Calculated properties

Calculations on monoclinic Cl4 Gd4 Os1 [No. 15] with HSE06 yield a computed minimum direct band gap of 1.11 eV and a computed energy gap including spin-orbit interaction of 1.02 eV.